Au3Cu5 (Cmmm) by DFT (PBEsol) => cell volume 216.9 Å³, number of atoms in the cell 16
RbCaH₂F (P4/mmm, #123) by PET-MAD-S 1.6 (machine-learned potential) => cell volume 90.33 Å³, number of formula units Z 1, volume per atom 18.07 Å³